DFT results

compound, space group, system, method, remark, result, expt.
rhombohedral Mn3Ni4Zn, R-3m, -, r2SCAN, -, magnetization M 1.84 μB per atom, -
La0.1818Hf0.1818O0.6364 glass, -, "holes trapped by the film itself, avg. over sites", HSE06, this method failed its lab check; a learned potential made the glass, (2+/+) charge transition level above the VBM 1.61 eV; (2+/+) charge transition level below the CBM 3.72 eV; (+/0) charge transition level above the VBM 0.78 eV; donor ionization energy (+/0) 4.55 eV; (2+/0) charge transition level above the VBM 1.20 eV; (2+/0) charge transition level below the CBM 4.14 eV, -
orthorhombic InO4ScSr, Cmc21, -, AK13, doubtful, electron band mass 1.97 m_e, -
orthorhombic Au7CaPd5, Imm2, -, r2SCAN, -, imaginary part of the interband dielectric function at 3 eV 11; imaginary part of the interband dielectric function at 5 eV 5.0, -
Mo3Bi deposited on alumina, -, -, r2SCAN with HSE06 band edges, a learned potential made the glass; doubtful, p-type Schottky barrier height 4.17 eV, -
orthorhombic NiSi2V, Pnma, -, r2SCAN, -, largest atomic magnetic moment 1.19 μB; μ_0M 0.00 T; Fermi-level spin polarization magnitude 0.00 %; E(lowest non-FM order) − E(FM) -28 meV per magnetic atom, -
Sn0.68Al0.19Zn0.07Ga0.06O1.805 glass, -, -, r2SCAN with HSE06's shift, a learned potential made the glass, refractive index at 633 nm 1.989, -
triclinic ClIS2, P-1, -, r2SCAN+rVV10, -, electron band mass 2.20 m_e, -
monoclinic Cl3GdLa, C2/m, -, r2SCAN+rVV10, -, energy offset ΔE to the next same-spin valence band 0.16 eV, -
tetragonal Ag2BeGeSe4, I-4, "Ge-on-Be antisite defect, growth conditions giving the lowest defect formation energy", r2SCAN with HSE06 band edges, further charges may be stable, formation energy with the Fermi level at midgap 0.86 eV, -
CdZnTeSe, I212121, -, r2SCAN, -, powder d_eff 35.3 pm/V; maximum second-order NLO coefficient d for co-polarized fundamental and SH waves 48.3 pm/V; Miller's ratio 0.149 pm/V, -
monoclinic BrNd3S8Si2, C2/c, -, r2SCAN, -, modulus of rigidity (G) 19.6 GPa; modulus of elasticity 52.3 GPa; Poisson coefficient 0.33; crystallographic density D_x 4.15 g/cm^3; bulk modulus of elasticity 49.9 GPa; universal anisotropic index 1.7, "density 4.261 g/cm³ (single crystal, calculated from the X-ray cell)"
rhombohedral B2Cl8CsLi, R-3, -, r2SCAN+rVV10, -, ΔE_f -1.56 eV/atom, -
trigonal Br6Mg2Sn, P-31m, -, r2SCAN+rVV10, -, shortest Mg–Br bond length 2.70 angstrom; shortest Sn–Br bond length 2.96 angstrom, -
orthorhombic In4Y, Imma, -, r2SCAN, -, spectral extent of optical hyperbolicity 0.00 eV; mean imaginary part of the interband dielectric function from 800 to 2500 nm 79, -
tetragonal B4CeOs4, P42/n, evaluated at temperature T = 300 K, r2SCAN, -, percentage ratio of third-order to harmonic forces under classical thermal sampling 13; percentage of the inverse lifetime of heat-carrying phonons due to four-phonon collisions 3; 100 × κ_C/(κ_P + κ_C) 1, -